Simulation summary

- YAu2Ge (space group Cmcm): DFT (r2SCAN) formation enthalpy -0.69 eV per atom
- MgZn4O5 (space group I-4m2): r2SCAN+rVV10 formation enthalpy -1.90 eV per atom
- orthorhombic K4NaLi3S2Se2 (space group Fmm2, #42): DFT (PBEsol) formation enthalpy -1.19 eV per atom
- h-YMnO3 (space group P6_3cm, #185): LAK formation enthalpy -3.07 eV per atom
- monoclinic Nb5Se2S2 (space group C2/m, #12): DFT (r2SCAN) formation enthalpy -0.92 eV per atom
- CuAlCl4 (space group Pna21): r2SCAN+rVV10 formation enthalpy -1.44 eV per atom
- cubic RuCd2H6 (space group Fm-3m, #225): DFT (r2SCAN) formation enthalpy -0.01 eV per atom
- C6H4CoN4O2 (space group P212121): r2SCAN+rVV10 formation enthalpy -0.15 eV per atom
- rhombohedral TiNb2Ir4Al (space group R-3m, #166): MS-PBEl formation enthalpy -0.60 eV per atom
- cubic Cd3In (space group Pm-3m, #221): DFT (r2SCAN) formation enthalpy 0.03 eV per atom
- HfZn2Al (space group P4/mmm): DFT (r2SCAN) formation enthalpy -0.36 eV per atom
- monoclinic Cd3ZnS4 (space group C2/m, #12): DFT (r2SCAN) formation enthalpy -0.68 eV per atom